- CoZrSc3 (C2/m, No. 12): r²SCAN size of the Co NMR quadrupolar coupling C_Q 12.2 MHz, position of the highest-frequency peak in the cobalt NQR spectrum 2.51 MHz
- rhombohedral Al2O3 (11-23) covered by RbI (100): r2SCAN+rVV10 interface separation energy 0.810 J m-2, shortest interatomic distance across the interface 2.63 Å, interface dipole Δ -0.692 eV
- AgCrSnSe3 (Cmcm): r²SCAN conduction-band density-of-states effective mass 4.2 m_0, electron effective density of states (Nc) at room temperature 2.2e+20 per cm³, energy separation to the next conduction band of the same spin 0.00 eV, effective mass of a hole (m*_h) 1.1 m_0, density of states effective mass of holes 1.5 m_0, effective DOS N_v (T = 300 K) 4.7e+19 per cm³
- ordered Rb0.5Li0.5NdS2 (Cmcm, No. 63): r2SCAN+rVV10 shifted to the HSE06 gap n (E ∥ a, λ = 589 nm) 2.41, n_b(589 nm) 2.34, refractive index at 589 nm for light polarized along c 2.37
- MnAl2 (Cmmm): r²SCAN d ln M/d ln V 1.20, incompressibility K 94.0 GPa
- ordered Si0.75Ge0.25O2 (Pmmm, No. 47): rigid-ion Morse (force field) (remark: without LO-TO splitting) ω_max(Γ) 1023 cm⁻¹
- SrTeO4 (Pbcn), Cl on O's site, site 8d at 0.21 0.33 0.13: r2SCAN with HSE06 band edges (remark: further charges may be stable) ZPL position for hole capture by a center of charge -1 2.73 eV, relaxation energy for hole capture in charge state -1 1.22 eV, average phonon energy for hole capture in charge state -1 45 meV, lower bound on the Huang–Rhys factor S for hole capture in charge state -1 27.1, ΔE_b (classical, nonradiative hole capture, q = -1) 0.47 eV, luminescence band maximum for radiative capture of a hole by the defect with charge -1 1.51 eV
- Pd3Ir2Fe2 (R3m, No. 160): PBEsol+DMFT max. long-lived d moment (PM state) 2.402 Bohr magnetons, largest instantaneous d-electron local moment 2.720 Bohr magnetons
- AlAg2Y (P6_3/mmc, No. 194): LAK (remark: doubtful: it includes the strain energy of another functional's geometry) heat of formation -0.18 eV atom⁻¹
- Li2IrPtCd2In2 (P-4m2): r²SCAN Cd-site V_zz -2.30 ×10²¹ V/m², EFG asymmetry (Cd) 0.92, In-site V_zz -4.64 ×10²¹ V/m², EFG asymmetry (In) 0.89, size of the In NMR quadrupolar coupling C_Q 86.6 MHz, position of the highest-frequency peak in the indium NQR spectrum 13.5 MHz
- HgCuAgSiS4 (I-4, No. 82), (112) slab, top layer S, then AgCuHgSi, from the bulk band edges: r²SCAN E_vac − E_CBM 5.88 eV
- La3Mo4O16F (P-1), F on O's site, site 2i at 0.45 0.83 0.0, in the growth that favours it most: r2SCAN with HSE06 band edges formation energy (E_F = E_g/2) -0.10 eV
- Fe2TbGe2 (I4/mmm, No. 139): r²SCAN Fe-site V_zz -0.30 ×10²¹ V/m², EFG asymmetry (Fe) 0.00, Ge-site V_zz 6.73 ×10²¹ V/m², EFG asymmetry (Ge) 0.00, size of the Ge NMR quadrupolar coupling C_Q 31.9 MHz, position of the highest-frequency peak in the germanium NQR spectrum 5.32 MHz
- CoBiTeO6 (P-31c, No. 163): r2SCAN+U number of 5s electrons per tellurium atom in filled states 0.7, mean energy of the filled tellurium 5s states measured from the valence band edge -9.86 eV, number of 5p electrons per tellurium atom in filled states 1.2, mean energy of the filled tellurium 5p states measured from the valence band edge -5.87 eV, number of 2p electrons per oxygen atom in filled states 5.0, mean energy of the filled oxygen 2p states measured from the valence band edge -3.22 eV
- GaIrCa2O6 (C2/m, No. 12): HSE06 largest on-site spin moment 1.226 Bohr magnetons
- PdSiSe3 (C2/m, No. 12), under uniaxial strain of +2% in the [100] direction, other dimensions fixed: rev-vdW-DF2 electron effective mass m* 0.33 m_0
- RhPTe (P2_13, No. 198): r2SCAN shifted to the HSE06 gap direct absorption coefficient at 589 nm 14 per μm, ideal solar cell efficiency for a 0.5 μm thick absorber with direct absorption only 19.9 %
- SnInTa4C2 (P-6m2, No. 187): r2SCAN+SOC heat of formation -0.44 eV atom⁻¹
- Sc2MnO4 (Fd-3m, No. 227): r2SCAN+U vibrational free energy at 50 K 66 meV per atom, vibrational free energy at 100 K 65 meV per atom, vibrational free energy at 200 K 57 meV per atom, vibrational free energy at 298 K 43 meV per atom, vibrational free energy at 600 K -38 meV per atom, vibrational free energy at 1000 K -200 meV per atom
- AlAg3Sr3 (C2/m, No. 12): r²SCAN average QTAIM atomic volume of Sr 22.9 Å3, average QTAIM atomic volume of Ag 38.0 Å3, average QTAIM atomic volume of Al 20.9 Å3
- Ru2BaO6 (P-31m, No. 162), (0001) slab, top layer a half layer of Ba, then 3 O, from the bulk band edges: HSE06 surface IP 4.03 eV
- CaBaSi (Pnma, No. 62): r²SCAN (remark: without LO-TO splitting) ω_max(Γ) 229 cm⁻¹
- Mg3Ca2 (P4/mmm, No. 123): r²SCAN mean Bader effective charge Q_B of Ca 1.20 e, mean Bader effective charge Q_B of Mg -0.80 e
- GaAl2B2P4N (Imm2): PET-MAD-S 1.6 (machine-learned potential) mean atomic volume 14.7 Å^3/atom
- Zn2AuMg (I4/mmm, No. 139), at the lattice parameters of MgPdZn2: WC+SOC theoretical band-gap energy 0.00 eV
- Ga3MnSr (Pm-3m, No. 221): r²SCAN heat of formation -0.36 eV atom⁻¹
- CuAg2Au (P4mm): r²SCAN density of states at the Fermi level 0.27 per eV per atom
- C3H3InO6 (P6_3, No. 173), Mg-on-In substitution (Mg_In): r2SCAN+rVV10 with HSE06 band edges (remark: further charges may be stable) (−1/0) thermodynamic transition level above the valence band edge 2.17 eV, (−1/0) thermodynamic transition level below the conduction band edge 4.63 eV
- RuMgCaH6 (F-43m, No. 216), Sc-on-Mg substitution (Sc_Mg), 1 out of 8: HSE06 theoretical largest gap near E_F 3.916 eV, theoretical gap between the highest occupied and lowest unoccupied levels 0.000 eV
- K2PO4 (P2_1/c, No. 14): r²SCAN E_hull 36 meV per atom, cohesive energy 4.59 eV atom⁻¹, D_calc 2.64 g/cm3
- ordered Mg0.5Hg0.5Te (R3m, No. 160), temperature: 900, carriers: electrons, doping: 19: r²SCAN effective PO phonon energy ħω_PO 15 meV, longitudinal (P-wave) modulus fed into AMSET 57 GPa
- YSe3 (Cmcm, No. 63): r2SCAN+rVV10 ħω_p (intraband, unscreened) 6.69 eV, smallest principal Drude plasma energy ħω_p 0.47 eV, lowest volume plasmon energy E_p 8.00 eV, Q_LSP (−ε′/ε″) at 633 nm 3.5, solar absorptance of an opaque sample 37 %